Computed values

Calculations on TaPa2LiO8 in Cmmm with r2SCAN yield an atomic volume of 13.6 Å³ per atom. Calculations on Cd2Pb4S3Se3 in C2/m (+1.5% uniaxial strain along [010]) with r2SCAN yield an E_strain of 1.231 meV/atom and a uniaxial stress (tension positive) of 1.012 GPa. Calculations on AlB2N3 in I-4m2 (at 12 GPa) with r2SCAN yield a softest optical mode frequency at q = 0 (negative if unstable) of 345.9 cm^-1, an average lattice thermal conductivity at 300 K of 240.6 W/m-K, a lattice thermal conductivity perpendicular to the c axis at 300 K of 276.9 W/m-K and an isotropic average of the lattice thermal conductivity tensor at 300 K in the absence of isotopic disorder of 259.7 W/m-K. Calculations on In2S3 (indium sulfide) in Immm with r2SCAN+rVV10 yield a magnetic moment per atom of 0.00 μB per atom.